Simulation summary

Formula; Functional; Result
cubic RuAl(110)/cubic ScPdSb(110), lattice match 2; r2SCAN+rVV10; "shortest nearest-neighbor distance across the interface 2.47 angstrom; interfacial dipole 0.749 eV"
R32 Ni3S2(01-12) on Ima2 Sr2In2O5(100); r2SCAN+rVV10; shortest nearest-neighbor distance across the interface 1.82 angstrom